First-principles data

r2SCAN meta-GGA run on tetragonal K₄LiAu (P4/nmm), non-spin-polarized finished: heat of formation = -0.14 eV per atom